{"formula": "CrVMoN3", "sg": "P3m1", "xc": "SOGGA11", "remark": "doubtful", "unit cell volume (6 atoms) [Å³]": 54.75}